Calculated properties

Compound	Symmetry	Theory	Result
SrSc4Ni5	#123	r2SCAN meta-GGA	unit-cell volume (Z = 1) 168.9 Å³
h-indium manganite	#185	r2SCAN meta-GGA	unit-cell volume (Z = 6) 344.7 Å³; volume per atom 11.49 Å³